First-principles data

MgFeAs<sub>2</sub>O<sub>7</sub> (No. 14)
functional: HSE06
computed band gap: 2.64 eV

Sc<sub>2</sub>RhGa<sub>2</sub> (No. 127)
functional: r2SCAN
formation energy: -0.78 eV/atom

Cu<sub>3</sub>ZnW<sub>4</sub>O<sub>16</sub> (No. 1)
functional: r2SCAN
distance to the next valence band of its spin: 0.15 eV

tellurium disulfide (No. 166)
functional: DD-PBE0
computed band gap: 0.65 eV

Ga4Te3Se (P3m1), at 4.5 GPa
functional: rVV10
volume: 26.9 Å³/atom

KMo<sub>2</sub>O<sub>2</sub>Cl<sub>7</sub> (No. 15)
functional: r2SCAN+U+rVV10
electrons per atom (filled shells, K 3p): 6.0
band centre from the valence band top (filled shells, K 3p): -11.46 eV
electrons per atom (filled shells, Mo 4d): 3.8
band centre from the valence band top (filled shells, Mo 4d): -3.96 eV
electrons per atom (filled shells, O 2p): 4.4
band centre from the valence band top (filled shells, O 2p): -4.03 eV

In3AsS3 (Cm), holes
functional: HSE06 + spin-orbit coupling
Seebeck coefficient at 900 K (doping 1e+18 per cm³): 669 μV/K
Seebeck coefficient at 900 K (doping 1e+19 per cm³): 473 μV/K
Seebeck coefficient at 900 K (doping 1e+20 per cm³): 275 μV/K
Seebeck coefficient at 900 K (doping 1e+21 per cm³): 77 μV/K

a-AlN, F<sub>N</sub>, averaged over sites
functional: HSE06
remark: this method failed its lab check in oxides; a learned potential made the glass; the carrier often lies away from the defect
transition level above valence band (+2/0): 2.33 eV
transition level below conduction band (+2/0): 1.19 eV